DFT results

r2SCAN predicts that trigonal Sc9C2Bi3 [P-3m1, trigonal] has a hull distance of 40 meV atom⁻¹, an energy of cohesion of 4.81 eV/atom, an electronic density of states at the Fermi level N(EF) of 0.72 per eV per atom, an unenhanced Sommerfeld coefficient γ of 23.7 mJ/(mol K²), a calculated density of 6.15 g/cm3 and a formation energy per atom including spin-orbit coupling of -0.622 eV/atom.
r2SCAN gives monoclinic Ni2IrCu2Zn2 [C2/m, monoclinic] a hull distance of 67 meV atom⁻¹, an energy of cohesion of 3.96 eV/atom, an electronic density of states at the Fermi level N(EF) of 0.51 per eV per atom, an unenhanced Sommerfeld coefficient γ of 8.40 mJ/(mol K²), a calculated density of 11.15 g/cm3 and a formation energy per atom including spin-orbit coupling of -0.087 eV/atom.
PBEsol+DMFT gives monoclinic Ca3Co4Ga2 [C2/m, monoclinic] an electronic heat capacity coefficient of 78.966 mJ/(mol K²).
r2SCAN gives monoclinic Na3Au2Sn4 [C2/m, monoclinic] a hull distance of 0.0 meV atom⁻¹, an energy of cohesion of 2.91 eV/atom, an electronic density of states at the Fermi level N(EF) of 0.20 per eV per atom, an unenhanced Sommerfeld coefficient γ of 4.14 mJ/(mol K²), a calculated density of 6.94 g/cm3 and a formation energy per atom including spin-orbit coupling of -0.340 eV/atom.